Simulation summary

MnFe<sub>3</sub>Al (#14) was studied in DFT-r2SCAN, where its elastic constant C<sub>44</sub> equals 43.3 GPa, its elastic constant C<sub>55</sub> equals 85.7 GPa, its elastic constant C<sub>66</sub> equals 103 GPa, its elastic constant C<sub>15</sub> equals 47.1 GPa, its elastic constant C<sub>25</sub> equals -39.6 GPa and its elastic constant C<sub>35</sub> equals -20.6 GPa. Within DFT-HSE06, holes in DyPt3B (P4mm) is found to have a Seebeck coefficient at 900 K and a carrier concentration of 1e+18 cm⁻³ of 3 μV K⁻¹, a Seebeck coefficient at 900 K and a carrier concentration of 1e+19 cm⁻³ of 3 μV K⁻¹, a Seebeck coefficient at 900 K and a carrier concentration of 1e+20 cm⁻³ of 3 μV K⁻¹ and a Seebeck coefficient at 900 K and a carrier concentration of 1e+21 cm⁻³ of 6 μV K⁻¹. Y5ScP6 (C2/m) was studied in DFT-r2SCAN, where its interband part of Im ε(ω) at a photon energy of 0.5 eV equals 0.60, its interband part of Im ε(ω) at a photon energy of 0.75 eV equals 0.61, its interband part of Im ε(ω) at a photon energy of 1 eV equals 7.3, its interband part of Im ε(ω) at a photon energy of 1.25 eV equals 11, its interband part of Im ε(ω) at a photon energy of 1.5 eV equals 13 and its interband part of Im ε(ω) at a photon energy of 2 eV equals 10. Within r2SCAN+rVV10 shifted to the HSE06 gap, RuHBr<sub>4</sub> (#15) is found to have a long-wavelength refractive index of 2.20, a high-frequency dielectric constant of 4.84, a birefringence in the long-wavelength limit of 0.183, a birefringence value (Δn) at λ = 589 nm of 0.766 and a direct-transition absorption onset at α = 1 × 10⁴ cm⁻¹ of 1.88 eV. ordered LiMg<sub>0.5</sub>Zn<sub>0.5</sub>Bi (#115) was studied in PET-OMat-S (machine-learned potential), where its minimum optical phonon frequency ω<sub>min</sub> at the Γ point (imaginary modes negative) equals 38.34 cm^-1. Zr<sub>4</sub>Ir<sub>7</sub>Sn<sub>6</sub> (#229) was studied in DFT-r2SCAN, where its mean atomic volume equals 18.5 Å³/atom. ScHfRu (#38) was studied in DFT-r2SCAN, where its bulk modulus K equals 122 GPa. Sc<sub>5</sub>SiS<sub>4</sub> (#87) was studied in DFT-r2SCAN, where its average interband ε₂ between 800 and 2500 nm equals 5.2. CuIn<sub>2</sub>PSe<sub>2</sub> (#119) was studied in an independent-particle absorption spectrum (r2SCAN, shifted to HSE06's gap), where its calculated blueshift of the optical absorption onset from the electronic band gap equals 0.03 eV, its birefringence value (Δn) at λ = 589 nm equals 0.109 and its real refractive index (589 nm) equals 3.15. Within DFT-r2SCAN, Ta<sub>5</sub>Ru<sub>3</sub> (#65) is found to have an elastic constant C<sub>11</sub> of 392 GPa, an elastic constant C<sub>12</sub> of 176 GPa, an elastic constant C<sub>13</sub> of 181 GPa, an elastic constant C<sub>22</sub> of 393 GPa, an elastic constant C<sub>23</sub> of 208 GPa and an elastic constant C<sub>33</sub> of 390 GPa. Within DFT-r2SCAN, Fe2Pd7Pt2 (P-1) is found to have a modulus of rigidity (G) of 66.0 GPa, a modulus of elasticity in tension of 178 GPa, a Poisson ratio of 0.35, a theoretical density of 12.9 g/cm³, a K of 196 GPa and an elastic anisotropy (universal index) of 0.96. Within r2SCAN+rVV10, K3Np2ZrS6 (C2/m) is found to have an electric field gradient (EFG) V<sub>zz</sub> at zirconium nuclei of 1.70 ×10²¹ V/m², a η<sub>Q</sub>(Zr) of 0.59, an absolute value of the nuclear quadrupole coupling constant of zirconium of 7.25 MHz and a highest nuclear quadrupole resonance frequency of zirconium of 2.05 MHz.